Within DFT (r2SCAN), Zr3RhN in Cmcm is found to have a plasma frequency of 3.11 eV, a square root of the mean-square Fermi velocity of 3.47 ×10⁵ m/s, an electrical resistivity times electron MFP of 18.8 ×10⁻¹⁶ Ω m², an ω<sub>p</sub>,min of 2.79 eV, a max. plasma freq. of 3.57 eV and a ρ × λ (best axis) of 14.3 ×10⁻¹⁶ Ω m².
Within DFT (r2SCAN), Mg8Mn in I4/mmm is found to have a plasma frequency of 6.28 eV, a square root of the mean-square Fermi velocity of 8.28 ×10⁵ m/s, an electrical resistivity times electron MFP of 11.1 ×10⁻¹⁶ Ω m², an ω<sub>p</sub>,min of 6.05 eV, a max. plasma freq. of 6.73 eV and a ρ × λ (best axis) of 9.55 ×10⁻¹⁶ Ω m².
Within DFT (r2SCAN), Mg5Sn4Bi in P4/mmm is found to have a plasma frequency of 8.66 eV, a square root of the mean-square Fermi velocity of 13.2 ×10⁵ m/s, an electrical resistivity times electron MFP of 9.19 ×10⁻¹⁶ Ω m², an ω<sub>p</sub>,min of 6.20 eV, a max. plasma freq. of 9.66 eV and a ρ × λ (best axis) of 7.77 ×10⁻¹⁶ Ω m².
Within DFT (r2SCAN), ZnNi3B in Pmma is found to have a plasma frequency of 4.25 eV, a square root of the mean-square Fermi velocity of 4.15 ×10⁵ m/s, an electrical resistivity times electron MFP of 12.6 ×10⁻¹⁶ Ω m², an ω<sub>p</sub>,min of 3.42 eV, a max. plasma freq. of 5.16 eV and a ρ × λ (best axis) of 8.70 ×10⁻¹⁶ Ω m².
Y<sub>2</sub>MgC in P6<sub>3</sub>/mmc was studied in DFT (r2SCAN), where its plasma frequency equals 1.77 eV, its square root of the mean-square Fermi velocity equals 2.60 ×10⁵ m/s, its electrical resistivity times electron MFP equals 44.1 ×10⁻¹⁶ Ω m², its ω<sub>p</sub>,min equals 1.39 eV, its max. plasma freq. equals 1.94 eV and its ρ × λ (best axis) equals 40.0 ×10⁻¹⁶ Ω m².
Within DFT (r2SCAN), La<sub>3</sub>Ni<sub>2</sub>Al<sub>7</sub> in R-3m is found to have a plasma frequency of 3.76 eV, a square root of the mean-square Fermi velocity of 4.64 ×10⁵ m/s, an electrical resistivity times electron MFP of 16.9 ×10⁻¹⁶ Ω m², an ω<sub>p</sub>,min of 3.59 eV, a max. plasma freq. of 3.85 eV and a ρ × λ (best axis) of 15.7 ×10⁻¹⁶ Ω m².
La2MgCu4Si3 in P-4m2 was studied in DFT (r2SCAN), where its plasma frequency equals 4.10 eV, its square root of the mean-square Fermi velocity equals 5.36 ×10⁵ m/s, its electrical resistivity times electron MFP equals 16.7 ×10⁻¹⁶ Ω m², its ω<sub>p</sub>,min equals 3.57 eV, its max. plasma freq. equals 4.35 eV and its ρ × λ (best axis) equals 14.4 ×10⁻¹⁶ Ω m².
Ba<sub>8</sub>Au<sub>5</sub>Ge in I-4 was studied in DFT (r2SCAN), where its plasma frequency equals 1.32 eV, its square root of the mean-square Fermi velocity equals 1.82 ×10⁵ m/s, its electrical resistivity times electron MFP equals 55.9 ×10⁻¹⁶ Ω m², its ω<sub>p</sub>,min equals 1.23 eV, its max. plasma freq. equals 1.48 eV and its ρ × λ (best axis) equals 45.8 ×10⁻¹⁶ Ω m².
Ru2SnP in Pmmn was studied in DFT (r2SCAN), where its plasma frequency equals 3.55 eV, its square root of the mean-square Fermi velocity equals 3.83 ×10⁵ m/s, its electrical resistivity times electron MFP equals 16.6 ×10⁻¹⁶ Ω m², its ω<sub>p</sub>,min equals 3.18 eV, its max. plasma freq. equals 3.97 eV and its ρ × λ (best axis) equals 12.7 ×10⁻¹⁶ Ω m².
Within DFT (r2SCAN), YScAu in P-62m is found to have a plasma frequency of 1.87 eV, a square root of the mean-square Fermi velocity of 2.33 ×10⁵ m/s, an electrical resistivity times electron MFP of 35.4 ×10⁻¹⁶ Ω m², an ω<sub>p</sub>,min of 1.54 eV, a max. plasma freq. of 2.01 eV and a ρ × λ (best axis) of 30.7 ×10⁻¹⁶ Ω m².
Within DFT (r2SCAN), ZrPt<sub>2</sub>Zn<sub>2</sub> in I4/mmm is found to have a plasma frequency of 5.24 eV, a square root of the mean-square Fermi velocity of 6.55 ×10⁵ m/s, an electrical resistivity times electron MFP of 12.5 ×10⁻¹⁶ Ω m², an ω<sub>p</sub>,min of 3.89 eV, a max. plasma freq. of 5.80 eV and a ρ × λ (best axis) of 10.3 ×10⁻¹⁶ Ω m².
GdCBr in C2/m was studied in r²SCAN+rVV10, where its plasma frequency equals 2.35 eV, its square root of the mean-square Fermi velocity equals 4.06 ×10⁵ m/s, its electrical resistivity times electron MFP equals 38.3 ×10⁻¹⁶ Ω m², its ω<sub>p</sub>,min equals 0.33 eV, its max. plasma freq. equals 2.88 eV and its ρ × λ (best axis) equals 24.6 ×10⁻¹⁶ Ω m².